Simulation summary

According to revTPSS, orthorhombic N4 Ti6 Zn1 in Cmcm has a net magnetic moment per formula unit of 0.00 μB.

According to BLYP, monoclinic Eu1 K1 P1 Se4 in P2₁/m (remark: in its own antiferromagnetic order) has a net magnetic moment per formula unit of 0.00 μB.

According to r²SCAN+rVV10, orthorhombic Be1 Hg2 Te3 in Cmc2₁ has a net magnetic moment per formula unit of 0.00 μB.

At the DFT-r2SCAN level, IrPtBeB2 in P4/nmm shows a net magnetic moment per formula unit of 0.00 μB.

According to DFT-r2SCAN, triclinic Cu1 F6 Sn1 in P1̄ has a net magnetic moment per formula unit of 0.00 μB.

According to DFT-r2SCAN, tetragonal Al3 Hf2 Na1 O12 Y2 in I4₁/acd has a net magnetic moment per formula unit of 0.00 μB.

According to DFT-r2SCAN, LaAg in Cmcm has a net magnetic moment per formula unit of 0.00 μB.

At the DFT-r2SCAN level, orthorhombic Al1 Ba1 H5 in Pna2₁ shows a net magnetic moment per formula unit of 0.00 μB.

At the DFT-r2SCAN level, rhombohedral Ga4 Mn2 Mo3 Ru6 Sc1 in R3̄m shows a net magnetic moment per formula unit of 0.00 μB.

At the AM05 level, FePb in Cmmm (remark: another spin order may be lower) shows a net magnetic moment per formula unit of 2.39 μB.

At the r²SCAN+rVV10 level, cubic radium telluride in Pm3̄m shows a net magnetic moment per formula unit of 0.00 μB.

According to r²SCAN+rVV10, orthorhombic Ca1 O6 Sn2 Sr1 in Pmc2₁ has a net magnetic moment per formula unit of 0.00 μB.

According to WC, tetragonal La1 Mn1 Pb1 in P4/nmm (remark: not the ground state) has a net magnetic moment per formula unit of 3.75 μB.

At the DFT-r2SCAN level, tetragonal Ca1 Pr2 S4 in I4̄2d (remark: 4f moments left out) shows a net magnetic moment per formula unit of 0.00 μB.

According to DFT-r2SCAN, tetragonal Al1 Cr2 Li1 Si2 in P4mm has a net magnetic moment per formula unit of 0.00 μB.

According to r²SCAN+rVV10, monoclinic Eu2 O3 S1 Si1 in C2/m has a net magnetic moment per formula unit of 14.0 μB.

According to DFT-r2SCAN, cubic Cs2 F6 Mg1 Rb1 in Fm3̄m has a net magnetic moment per formula unit of 0.00 μB.

At the DFT-PBE level, orthorhombic Ba5 In4 S7 Te4 in Imm2 shows a net magnetic moment per formula unit of 0.00 μB.

According to r²SCAN+rVV10, Sr2PbSe3 in I4/mmm has a net magnetic moment per formula unit of 0.00 μB.

At the DFT (LDA) level, orthorhombic Al2 Co6 Hf3 In1 in Immm (remark: another spin order may be lower) shows a net magnetic moment per formula unit of 2.41 μB.

According to r²SCAN+rVV10, monoclinic Cd1 P8 Zn3 in C2 has a net magnetic moment per formula unit of 0.00 μB.

At the DFT-r2SCAN level, orthorhombic Ge1 O8 Ti3 in Amm2 shows a net magnetic moment per formula unit of 0.00 μB.

According to r²SCANh, tetragonal Ag8 Al7 Lu1 O32 Zn16 in I4̄2m has a net magnetic moment per formula unit of 0.00 μB.

According to r²SCAN+U, rhombohedral strontium manganite in R3̄m has a net magnetic moment per formula unit of 0.00 μB.

According to DFT-PBEsol, orthorhombic Cr1 Hf2 N1 in Immm has a net magnetic moment per formula unit of 0.32 μB.

According to r²SCAN+SOC, XA-type Fe₂CoSi has a net magnetic moment per formula unit of 5.23 μB.

According to DFT (LDA), WCo2Ni in I-4m2 (remark: another spin order may be lower) has a net magnetic moment per formula unit of 0.74 μB.

According to DFT-HSE06, hexagonal silicon carbide in P6̄m2 has a net magnetic moment per formula unit of 0.00 μB.

According to DFT-r2SCAN, orthorhombic B1 Ga1 Mn2 in Pmn2₁ (remark: another spin order may be lower) has a net magnetic moment per formula unit of 4.77 μB.

According to DFT-r2SCAN, cubic gadolinium nitride in Fm3̄m has a net magnetic moment per formula unit of 7.0 μB.

According to r²SCAN+D4, rhombohedral As2 Te2 W1 in R3m has a net magnetic moment per formula unit of 0.00 μB.

At the r²SCAN+U level, triclinic Co1 Cu1 F6 Mn1 in P1 shows a net magnetic moment per formula unit of 4.00 μB.